compound	space group	case	functional	remark	result
Bi2CsF7	Cmmm	uniaxial strain ε = +0.75% along [001]	DD-RSH-CAM	-	computed direct gap Eg,dir 7.171 eV
Ga6Zn2Sr	P4/mmm	-	r²SCAN	-	heat of formation -0.15 eV per atom
CuLa2Sb4	P-4m2	-	r²SCAN+rVV10	-	ratio of absorption cross-section to particle volume for a small sphere suspended in water at wavelengths of 400 to 700 nm 17 μm²/μm³; ratio of absorption cross-section to particle volume for a small sphere suspended in water at wavelengths of 700 to 1350 nm 7.2 μm²/μm³
MgAg2SiS4	I-42m	-	r²SCAN	-	pressure coefficient dω/dp of the highest optical phonon 7.4 cm-1/GPa; −∂ln ν/∂ln V for the topmost phonon mode 0.94; smallest Gruneisen parameter of phonon modes at 50 cm-1 and above -1.3; bulk modulus of elasticity 64 GPa
ZnYAsO	P4/nmm	Zr substitutional on Y, at the chemical potential limit most favorable to the defect	r²SCAN with HSE06 band edges	further charges may be stable	E_form at the VBM (q = +1) 0.02 eV; E_form at the VBM (q = 0) 1.15 eV
Pt4Y3Si4	Immm	-	r²SCAN	-	elastic modulus c44 59.6 GPa; elastic modulus c55 62.2 GPa; elastic modulus c66 19.5 GPa
IrCuSr3O6	C2/c	(110) surface, top layer O, then Sr, from the bulk band edges	HSE	-	surface electron affinity χ 2.47 eV
InGaS3	Cmc21	-	rev-vdW-DF2	-	crystal density 4.13 g/cm³; energy relative to competing phases -7 meV atom⁻¹